DFT results

compound; space group; method; result
Ag5HgCl12; P-1; r2SCAN+rVV10; unit cell volume (18 atoms) 438.5 Å³
HfZrSi2O8; I-4m2; DFT (PBE); unit cell volume (24 atoms) 267.1 Å³